First-principles data

At the PBE+D3(BJ) level, As2Sb2SeTe5 in R3m shows a unit cell volume (hexagonal axes) of 849.1 Å³ and a number of atoms in the cell of 30.

At the r2SCAN meta-GGA level, C₄N₄Na₆ in C2/m, No. 12 shows a unit cell volume of 376.6 Å³ and a number of formula units Z of 2.

According to r2SCAN+U+rVV10, tungsten(IV) chloride (WCl₄) in Ccc2, No. 37 has a unit cell volume (40 atoms) of 1012 Å³ and a volume per atom of 25.29 Å³.

According to HSEsol, HgMg₂Se₃ in Cmc2₁, No. 36 has a unit cell volume of 639.6 Å³ and a number of atoms in the cell of 24.

At the r2SCAN+rVV10 level, CoTe₂Tl in P3̄m1, No. 164 shows a unit cell volume (4 atoms) of 100.8 Å³.

At the r2SCAN+U level, Br₆LiNpPb in P3̄1c, No. 163 shows a unit cell volume (18 atoms) of 594.7 Å³.

At the r2SCAN+U level, Fe₅O₁₅Ru₃ in P6₃22, No. 182 shows a unit cell volume of 468.3 Å³ and a number of atoms in the cell of 46.

According to r2SCAN meta-GGA, TiPdAu2 in Pmmn has a unit cell volume of 129.1 Å³ and a number of formula units Z of 2.

At the r2SCAN meta-GGA level, Cs₃CuSiTe₄ in Cm, No. 8 shows a unit cell volume of 772.7 Å³ and a number of atoms in the cell of 18.

According to r2SCAN meta-GGA, YRhPdIn in F-43m has a unit cell volume of 297.9 Å³ and a number of atoms in the cell of 16.

According to PET-OMat-S (machine-learned potential), Al₈N₅P₃ in P3m1, No. 156 has a unit cell volume (Z = 1) of 221.0 Å³.

At the SOGGA11 level, In3Al4As7 in R3m shows a unit cell volume (hexagonal axes) of 1060 Å³, a number of atoms in the cell of 42 and a volume per atom of 25.23 Å³.